DFT results

When Ba7Ge3N2 in Cmmm is calculated with r2SCAN, the states at the Fermi level is 0.16 per eV per atom.
We ran r²SCAN+rVV10 on KF·4H2O in P2_1/c, monoclinic and found that its field gradient Vzz (K) is 0.86 ×10²¹ V/m², its field gradient's asymmetry (K) is 0.65, its quadrupole coupling size (K) is 1.26 MHz, its highest NQR line (K) is 0.672 MHz, its field gradient Vzz (F) is 0.42 ×10²¹ V/m² and its field gradient's asymmetry (F) is 0.89.
We ran r²SCAN+rVV10 with HSE06 band edges on P212121 BaGeO3(001) on Fm-3m PbS(100) and found that its valence offset (film less substrate) is -3.39 eV.
We ran r²SCAN+rVV10 on Ca2Ge2Bi in P4/mbm, tetragonal and found that its unscreened plasma energy of free electrons is 3.84 eV, its least unscreened plasma energy over polarisations is 3.57 eV, its lowest plasmon is 14.30 eV, its plasmonic quality −ε1/ε2 at 633 nm is 0.04, its sunlight absorbed by an opaque piece is 45 % and its daylight through a 10 nm film is 19 %.
When MgIrCuAl in F-43m, cubic is calculated with r2SCAN, the plasma frequency is 7.24 eV, the rms Fermi velocity is 9.33 ×10⁵ m/s and the resistivity times mean free path is 9.18 ×10⁻¹⁶ Ω m².
We ran r2SCAN on the N–vacancy pair moving on the C sublattice in TaC in Fm-3m, cubic (rock-salt) and found that its migration barrier (in all three dimensions) is 3.59 eV and its top of the highest hop in which the guest moves is 2.55 eV.
We ran r²SCAN+rVV10 on a P6/mmm ScB2(11-20)/Cm AlGa3N4(010) [wurtzite (11-20)] junction (remark: this method failed a lab check: work of separation) and found that its work of separation is 2.89 J/m².
When V6MnFe5 in Immm, orthorhombic is calculated with r2SCAN, the resistivity times mean free path along worst axis is 11.0 ×10⁻¹⁶ Ω m² and the spin polarisation of current is 56 %.
We ran HSE06+SOC on Al0.1875Ga0.8125As0.5625Sb0.4375/In0.125Al0.3125Ga0.5625As on GaAs(001) and found that its electron barrier from the first layer into the second is -0.149 eV, its hole barrier from the first layer into the second is 0.629 eV, its calculated first layer's gap is 1.09 eV and its calculated second layer's gap is 1.57 eV.
We ran r2SCAN on the Ta2NbC3(103) surface in Immm, orthorhombic (top layer Ta2NbC3, then Ta2NbC3) and found that its surface energy is 1.68 J/m².
When CsK2Pb2Br7 in Imm2, orthorhombic is calculated with r²SCAN+rVV10, the electrons per atom (filled shells, Pb 6p) is 1.4, the electrons per atom (filled shells, Br 4p) is 5.6 and the band centre from the valence band top (filled shells, Br 4p) is -1.72 eV.
When Ba2La4CuPtO10 in Cmmm is calculated with r²SCAN shifted to the HSE06 gap, the refractive index at 589 nm (along a) is 2.16, the refractive index at 589 nm (along b) is 2.14 and the refractive index at 589 nm (along c) is 2.18.
We ran r2SCAN on Ca2PaNpO8 in P2/m, monoclinic and found that its field gradient Vzz (Np) is -66.3 ×10²¹ V/m² and its field gradient's asymmetry (Np) is 0.42.
When YCrO4 in I41/amd is calculated with r2SCAN, the nearest neighbours (Cr–O) is 1.69 Å and the nearest neighbours (Y–O) is 2.30 Å.
We ran AM05 on GaAl2N2Sb in P2_1, monoclinic and found that its calculated smallest direct gap is 1.120 eV.
When Sr3BiFe2O9 in P-3m1, trigonal is calculated with r²SCAN+U, the field gradient Vzz (Bi) is -2.46 ×10²¹ V/m², the field gradient's asymmetry (Bi) is 0.00, the quadrupole coupling size (Bi) is 25.1 MHz, the highest NQR line (Bi) is 4.19 MHz and the field gradient Vzz (Fe) is 0.01 ×10²¹ V/m².
When HfNb2Al in P4/mmm, tetragonal is calculated with r²SCAN+SOC, the formation energy is -0.13 eV per atom.
We ran HSE06 on migration of the W interstitial in SiC (4H, neutral charge state) (remark: this method missed its lab check) and found that its migration barrier (within the (0 0 1) plane) is 3.18 eV.
We ran r2SCAN on neutral Rh on the P site in LaRh2P2 in P3_221, trigonal (30-site supercell) and found that its density of states within about 0.4 eV of the Fermi level is 0.448 states/eV per atom.
When BaNiScTe3 in C2/m, monoclinic is calculated with r²SCAN+rVV10, the sizes of spin moments (with spin-orbit coupling, Ni) is 0.73 μB.
When Si at the As position in In7As2Sb5 in C2/m, monoclinic (1 of 6 replaced) is calculated with HSE06, the density of states within about 0.4 eV of the Fermi level is 0.453 states/eV per atom.
When SrPdO(PO4) in C2/c, monoclinic is calculated with r2SCAN, the volume is 13.0 Å³ per atom.
When YCo2GeC in Cmcm, orthorhombic is calculated with r2SCAN, the plasma frequency is 2.90 eV, the rms Fermi velocity is 3.74 ×10⁵ m/s, the resistivity times mean free path is 23.2 ×10⁻¹⁶ Ω m², the lowest plasma frequency is 2.85 eV, the highest plasma frequency is 2.97 eV and the resistivity times mean free path along best axis is 22.8 ×10⁻¹⁶ Ω m².
When ScNbS4 in C2/m, monoclinic is calculated with r²SCAN+rVV10, the field gradient Vzz (Sc) is 1.34 ×10²¹ V/m², the field gradient's asymmetry (Sc) is 0.75, the quadrupole coupling size (Sc) is 7.14 MHz, the highest NQR line (Sc) is 1.44 MHz, the field gradient Vzz (Nb) is -6.94 ×10²¹ V/m² and the field gradient's asymmetry (Nb) is 0.56.
We ran SOGGA on Co2Cu5Al in R-3m, rhombohedral and found that its net magnetic moment is 0.38 μB per atom.
We ran r2SCAN on SrLa2MgIr in P4/mmm, tetragonal and found that its field gradient Vzz (Sr) is -1.43 ×10²¹ V/m², its field gradient's asymmetry (Sr) is 0.00, its quadrupole coupling size (Sr) is 10.5 MHz and its highest NQR line (Sr) is 1.75 MHz.
When Sc2Cu3Zn in P-3m1, trigonal is calculated with r²SCAN+SOC, the density of states within about 0.2 eV of the Fermi level is 0.575 states/eV per atom.
When C14H8Cl4N2OS in P-1 is calculated with r²SCAN+rVV10, the electrons per atom (filled shells, C 2p) is 2.6, the band centre from the valence band top (filled shells, C 2p) is -5.45 eV, the electrons per atom (filled shells, H 1s) is 0.7, the band centre from the valence band top (filled shells, H 1s) is -5.84 eV, the electrons per atom (filled shells, O 2p) is 4.1 and the band centre from the valence band top (filled shells, O 2p) is -4.79 eV.
We ran r²SCAN+rVV10 with HSE06 band edges on Br at the Se position in ScPSe3S in P-1, triclinic (2i site at (0.41, 0.26, 0.37)) and found that its transition level above valence band (+1/0) is 1.21 eV, its transition level below conduction band (+1/0) is 0.79 eV, its transition level above valence band (0/-1) is 1.38 eV and its transition level below conduction band (0/-1) is 0.62 eV.
When the orthorhombic WB(130) surface is calculated with r2SCAN, the surface energy is 2.55 J/m².
When Mg2CdZnO4 in R-3m, rhombohedral (+3% axial strain in the [0001] direction) is calculated with PBEsol, the calculated smallest direct gap is 1.591 eV.
We ran BEEF-vdW on the YPtAg(010) surface in Cmcm, orthorhombic (film 19.0 angstroms in thickness) and found that its work function is 2.88 eV.